Simulation summary

When La6Pt2Sn [Immm] is calculated with DFT (r2SCAN), the resistivity times mean free path along worst axis is 36.0 ×10⁻¹⁶ Ω m². When triclinic La4Zr3O12 [P1] is calculated with DFT (r2SCAN), the elastic constant (C11) is 226 GPa, the elastic constant (C12) is 103 GPa, the elastic constant (C13) is 99.3 GPa, the elastic constant (C22) is 151 GPa, the elastic constant (C23) is 65.7 GPa and the elastic constant (C33) is 209 GPa. We ran r2SCAN with spin–orbit coupling on orthorhombic AuP [Imma] (remark: The undoped crystal's own electrons and holes change the coefficient by 10 μV/K or more up to 10¹⁸ per cm³ at 600 K and up to 10¹⁹ at 900 K, and the second set's often at heavier doping and lower temperature too. Those values hang on the gap, and on giving electrons and holes the same relaxation time. r2SCAN usually makes a gap too narrow. HSE06 gives these bands a gap of 1.19 eV) and found that its undoped conductivity over relaxation time (600 K) is 0.0075 ×10¹⁸ per Ω m s and its undoped conductivity over relaxation time (900 K) is 0.16 ×10¹⁸ per Ω m s. We ran DFT (r2SCAN) on Cs3LaIn2S6 [Cm] and found that its lowest optical phonon at the zone centre (negative if imaginary) is 52.50 cm⁻¹, its mean electronic relative permittivity is 5.081 and its long-wavelength refractive index (mean over directions) is 2.254.